| formula | symmetry | functional | result |
|---|---|---|---|
| lithium magnesium boride Li3MgB4 | P-6m2, No. 187 | r²SCAN | conventional cell volume (8 atoms) 87.28 Å³; volume per atom 10.91 Å³ |
| hafnium zirconium niobium nitride Hf2ZrNbN4 | P-6m2, No. 187 | HSE | unit-cell volume (Z = 1) 90.77 Å³ |
| Pd2Ni3Sn2 intermetallic | R-3m, No. 166 | HSE | cell volume (hexagonal axes) 304.8 Å³; number of formula units Z 3 |
| GeAs2Te4 | Cm | r²SCAN+rVV10 | conventional cell volume 386.3 Å³; number of formula units Z 2 |
| La3Ni4InGa intermetallic | Cm, No. 8 | GGA-PBEsol | cell volume V (Z = 2) 356.6 Å³ |
| Al2In3PSb4 | R3m, No. 160 | GGA-PBEsol | conventional cell volume (hexagonal axes) 914.9 Å³; number of formula units Z 3 |
| cubic PbTiO3 | Pm-3m | GGA-PBE | volume of the conventional unit cell 62.51 Å³; number of formula units Z 1 |
| barium strontium arsenide BaSr2As2 | P-3m1, No. 164 | MACE-MPA-0 (machine-learned potential) | unit cell volume (5 atoms) 181.2 Å³; volume per atom 36.24 Å³ |
| Ba6SbB3S12 | P21/c, No. 14 | HSE | unit cell volume (Z = 4) 2296 Å³ |
| tantalum germanide TaGe | F-43m, No. 216 | SevenNet-l3i5 (machine-learned potential) | unit cell volume (8 atoms) 199.0 Å³ |
| Pb3CdS4 | C2/m | r²SCAN | cell volume 400.9 Å³; number of atoms in the cell 16; volume per atom 25.05 Å³ |
| La7YHf6 | Amm2 | PET-OMAD-S (machine-learned potential) | unit-cell volume 770.4 Å³; number of formula units Z 2 |
| thallium tin telluride Tl2SnTe | I-42d, No. 122 | LDA | conventional cell volume (Z = 4) 592.7 Å³; volume per atom 37.04 Å³ |
| Si5GeN8 | I-4, No. 82 | r²SCAN | volume of the unit cell 275.0 Å³; number of formula units Z 2; volume per atom 9.823 Å³ |
| inverse perovskite PbBa3O | Pm-3m, No. 221 | r²SCAN+rVV10 | unit-cell volume 162.2 Å³; number of formula units Z 1 |
| γ-lithium iron dioxide | - | r²SCAN | cell volume V (16 atoms) 141.9 Å³ |